First-principles data

* Ag3PtF8 (No. 21): r²SCAN (remark: elastically unstable) mass density 5.29 g/cm^3
* Mg2HgCdZn2As4 (No. 110): r²SCAN mass density 5.66 g/cm^3, decomposition energy ΔEd (compound minus competing phases) 59 meV atom⁻¹, cohesion energy 2.27 eV per atom
* BaZn2Sn2 (P4/nmm): r²SCAN mass density 6.56 g/cm^3; vs experimental value: density = 6.63 g/cm³ (CaBe2Ge2 type, measured density)
* Hg6TeO6F6 (No. 148): r²SCAN mass density 9.46 g/cm^3, decomposition energy ΔEd (compound minus competing phases) 44 meV atom⁻¹, cohesion energy 2.53 eV per atom
* SrLaCu4 (No. 47): r²SCAN mass density 6.25 g/cm^3, decomposition energy ΔEd (compound minus competing phases) 39 meV atom⁻¹, cohesion energy 3.65 eV per atom, total density of states (TDOS) at EF 0.65 per eV per atom
* rutile manganese difluoride: r2SCAN+U mass density 3.89 g/cm^3, decomposition energy ΔEd (compound minus competing phases) -209 meV atom⁻¹; vs experimental value: density = 3.98 g/cm³ (given as specific gravity)
* amorphous Si oxynitride with 26% N: r2SCAN+rVV10 (remark: a learned potential made the glass; the cells have voids) ρ 2.44 g/cm^3
* rubidium niobate (No. 160), non-spin-polarized: r2SCAN+rVV10 mass density 5.56 g/cm^3, cohesion energy 5.97 eV per atom
* MnIn2 (No. 123): r²SCAN (remark: doubtful) mass density 6.923 g/cm^3
* La2Si (No. 189): r²SCAN mass density 5.75 g/cm^3
* Li5ZnSi2 (No. 122): r²SCAN mass density 2.32 g/cm^3, decomposition energy ΔEd (compound minus competing phases) 26 meV atom⁻¹, cohesion energy 2.61 eV per atom, total density of states (TDOS) at EF 0.24 per eV per atom
* Ru5Ir2Si2Ge2 (No. 156): PBEsol mass density 11.42 g/cm^3, average distance from each atom to its closest neighbor 2.463 Å, length of lattice vector a 4.069 Å, lattice parameter c 11.07 Å, average distance from the Ir site to its first coordination shell 2.774 Å